Calculated properties

Task: estimate the TPSSh result for Cd2 Mg1 S2 Te1 [P3m1, no. 156].
Answer: cell volume (Z = 1) 167.8 Å³ and volume per atom 27.97 Å³

Q: What does revTPSS give for Mn3O4 (trimanganese tetroxide) [I4_1/amd, no. 141]?
A: The cell volume is 310.2 Å³ and the number of atoms in the cell is 28.

Task: estimate the r²SCAN result for Fe1 Lu1 Si1 [P-62m, no. 189] (remark: doubtful).
Answer: cell volume (9 atoms) 153.7 Å³

Task: estimate the r²SCAN result for Ac1 Ba2 I2 La1 O4 [Amm2, no. 38].
Answer: cell volume 534.8 Å³ and number of atoms in the cell 20

Q: What does r²SCAN give for Cu1 Ru4 [Immm, no. 71]?
A: The cell volume (Z = 2) is 132.8 Å³.

Q: What does r²SCAN give for Ba1 Na1 P1 [P-62m, no. 189]?
A: The cell volume (Z = 3) is 256.3 Å³ and the volume per atom is 28.48 Å³.

Q: What does vdW-DF-C09 give for Ag1 Pt5 [P4/mmm, no. 123]?
A: The cell volume (Z = 1) is 92.31 Å³.

Q: What does PBE give for ScNbMn2Ge2 [Pmn21]?
A: The cell volume (Z = 2) is 189.5 Å³ and the volume per atom is 15.79 Å³.

Task: estimate the PBEsol result for N1 Ni1 Si1 Y1 [P4/nmm, no. 129].
Answer: cell volume 106.5 Å³ and number of atoms in the cell 8

Task: estimate the PBEsol result for Pd1 Pt3 Sn4 Ti4 [P-43m, no. 215].
Answer: cell volume (12 atoms) 232.2 Å³

Q: What does r²SCAN give for PaC2 [I4/mmm]?
A: The cell volume is 80.04 Å³ and the number of formula units Z is 2.

Q: What does PBEsol+D3 give for Mg1 S1 Se1 Zn1 [Cc, no. 9]?
A: The cell volume is 352.0 Å³ and the number of atoms in the cell is 16.